Calculated properties

Within the study of a defect (r2SCAN, against HSE06's band edges), Pt_Ag in CuAg2AsO4 (space group P1, no. 1) is found to have a defect's formation energy in mid-gap, under the growth that favours it of 1.51 eV.